First-principles data

| Compound | Symmetry | Theory | Unit cell volume [Å³] | Number of atoms in the cell |
|---|---|---|---|---|
| cubic ordered Al$_{0.25}$In$_{0.75}$S | Pm-3m, #221 | HSE06 | 169.0 | 8 |